{"compound": "Ni4YP2", "space_group": "P42/mnm, No. 136", "method": "DFT-PBEsol", "net moment [μB/formula unit]": 0.00}
{"compound": "TiFeSr3O7", "space_group": "I4mm, No. 107", "method": "r2SCAN+U", "net moment [μB/formula unit]": 4.00}
{"compound": "Fe3Br5F2", "space_group": "P2/m, No. 10", "method": "r2SCAN+U+rVV10", "net moment [μB/formula unit]": 0.00}
{"compound": "CrLiO2", "space_group": "Cmc21, No. 36", "method": "r2SCAN+U", "net moment [μB/formula unit]": 0.00}
{"compound": "PbCsH3", "space_group": "Pm-3m, No. 221", "method": "r2SCAN+rVV10", "net moment [μB/formula unit]": 0.00}
{"compound": "VIrO4", "space_group": "Cmcm, No. 63", "method": "r2SCAN+U", "net moment [μB/formula unit]": 0.00}
{"compound": "PbPF7", "space_group": "P-1, No. 2", "method": "r2SCAN+rVV10", "net moment [μB/formula unit]": 0.00}
{"compound": "IrFe3", "space_group": "P4/mmm, No. 123", "method": "PBEsol+SOC", "net moment [μB/formula unit]": 8.67}
{"compound": "PaBr4", "space_group": "I41/amd, No. 141", "method": "r2SCANh+D4", "remark": "other calculations of this phase find no net moment", "net moment [μB/formula unit]": 1.0}
{"compound": "Fe2ScSiC", "space_group": "Cmcm, No. 63", "method": "DFT-r2SCAN", "net moment [μB/formula unit]": 0.00}
{"compound": "ZrHfC", "space_group": "Imma, No. 74", "method": "DFT-r2SCAN", "net moment [μB/formula unit]": 0.00}
{"compound": "CuV2Ti", "space_group": "P4/nmm, No. 129", "method": "DFT-r2SCAN", "net moment [μB/formula unit]": 0.00}
{"compound": "Dy2Ba3O6", "space_group": "R-3c, No. 167", "method": "DFT-HSE06", "remark": "4f moments left out", "net moment [μB/formula unit]": 0.00}
{"compound": "Mn6AgAs7O24", "space_group": "P21/m, No. 11", "method": "r2SCAN+U", "net moment [μB/formula unit]": 0.00}
{"compound": "HgCdSeS", "space_group": "Cc", "method": "r2SCAN+rVV10", "net moment [μB/formula unit]": 0.00}
{"compound": "Rh2Ge3Te3", "space_group": "R-3, No. 148", "method": "r2SCAN+rVV10", "net moment [μB/formula unit]": 0.00}
{"compound": "PbC4F2", "space_group": "P-1, No. 2", "method": "r2SCAN+rVV10", "net moment [μB/formula unit]": 0.00}
{"compound": "VIn2AsSe6", "space_group": "Pm, No. 6", "method": "r2SCAN+rVV10", "remark": "the magnetic order is undecided", "net moment [μB/formula unit]": 1.92}
{"compound": "PrZnSbO", "space_group": "P4/nmm", "method": "DFT-r2SCAN", "remark": "4f moments left out", "net moment [μB/formula unit]": 0.00}
{"compound": "Ga4AuCu3Te8", "space_group": "P1, No. 1", "method": "r2SCAN+rVV10", "net moment [μB/formula unit]": 0.00}
{"compound": "CuMn2P3O12", "space_group": "P-1, No. 2", "method": "r2SCAN+U", "net moment [μB/formula unit]": 7.00}
{"compound": "CoF2", "space_group": "P42/mnm, No. 136", "method": "DFT-HSE06", "remark": "other calculations of this phase find no net moment", "net moment [μB/formula unit]": 3.0}
{"compound": "clinopyroxene FeCaGe2O6", "method": "r2SCAN+U", "net moment [μB/formula unit]": 0.00}
{"compound": "VFe3O6", "space_group": "Ibca, No. 73", "method": "r2SCAN+U", "remark": "the magnetic order is undecided", "net moment [μB/formula unit]": 0.00}